First-principles data

Crystal & Symmetry & Method & Bulk modulus B [GPa] \\
\hline
ThSn2 & Cmcm & r²SCAN+rVV10 & 79 \\
Y$_3$AlO & #221 & DFT-PBEsol & 92 \\
TaNbCrMn & #99 & DFT (r2SCAN) & 218 \\
LiGaGeO$_4$ & #82 & DFT-PBEsol & 59 \\